DFT results

GeSn4C (Cm), at 4.5 GPa by DFT-PBEsol -> electronic density of states near the Fermi level (within about 0.2 eV) 0.133 states/eV per atom
Co$_3$Ni (#221) by DFT-HSE06 -> lowest zone-centre optic mode frequency (negative when imaginary) 191.7 cm-1
Sc$_4$SiPS$_2$ (#69) by DFT-r2SCAN -> electronic density of states near the Fermi level (within about 0.4 eV) 0.256 states/eV per atom
Li$_2$BaMnV$_2$O$_8$ (#147) by r2SCAN+U -> u$_{rms}$,∥c(Li, 298 K) 0.124 Å, rms displacement of Li perpendicular to c at 298 K 0.102 Å, u$_{rms}$,∥c(Ba, 298 K) 0.077 Å, rms displacement of Ba perpendicular to c at 298 K 0.098 Å, u$_{rms}$,∥c(Mn, 298 K) 0.074 Å, rms displacement of Mn perpendicular to c at 298 K 0.084 Å
La$_3$LuO$_6$ (#156), uniaxial ε_[0001] = +3.6%, ε$_⊥$ = 0 by DFT-PBEsol -> E$_{strained}$ − E$_{unstrained}$ 8.486 meV/atom, longitudinal stress in uniaxial tension (+) or compression (−) 4.886 GPa
tetragonal chalcocite (Cu$_2$S), neutral $\mathrm{V_{S}}$ defect, S-rich growth conditions by DFT-r2SCAN -> ΔE$_f$ 1.91 eV
amorphous HfTiO4 on 4H-SiC by DFT-r2SCAN (remark: a learned potential made the glass) -> insulator density 6.18 g/cm³, electronic contribution to the insulator's dielectric constant 4.40
zircon ScVO$_4$ by DFT-r2SCAN -> average linear thermal expansion coefficient at 300 K 5.7 ×10⁻⁶ K⁻¹, mean α$_L$ (300–1000 K) 6.9 ×10⁻⁶ K⁻¹, fully quasi-harmonic thermal expansion coefficient at 300 K 5.9 ×10⁻⁶ K⁻¹, Gruneisen constant at 300 K 1.05, isochoric temperature derivative of pressure at 300 K 2.7 MPa/K, volumetric expansion from zero-point vibrations relative to the static lattice 0.65 % of volume [expt.: linear thermal expansion coefficient 12.95 10⁻⁶/K (zircon, along c, 293 to 1473 K, high-temperature XRD)]
LaCuSnSe3 (P21/m) by r2SCAN with spin–orbit coupling (remark: The undoped crystal's own electrons and holes change the coefficient by 10 μV/K or more up to 10¹⁸ per cm³ at 900 K, and the second set's often at heavier doping and lower temperature too. Those values hang on the gap, and on giving electrons and holes the same relaxation time. r2SCAN usually makes a gap too narrow) -> σ/τ at zero doping and T = 600 K 5.5e-05 ×10¹⁸ per Ω m s, σ/τ at zero doping and T = 900 K 0.0046 ×10¹⁸ per Ω m s
RbCaBiI$_6$ (#149) by r2SCAN+rVV10 shifted to the HSE06 gap -> long-wavelength refractive index 2.10, electronic part of the relative permittivity (ε$_{el}$) 4.39, refractive index at 589 nm 2.23, static electronic birefringence 0.017, birefringence at 589 nm 0.028, ν$_d$ 10
eta-Ti$_3$Cu$_3$O by DFT-r2SCAN -> bulk elastic modulus 167 GPa
Na2ZnSi2O6 (C2/c) by DFT-r2SCAN -> bulk elastic modulus 77 GPa